DFT results

compound	symmetry	functional	total spin moment M_spin with spin–orbit coupling (SOC) [μB per formula unit]
Ba2Rh4Sn3Bi	P-4m2	DFT (r2SCAN)	0.31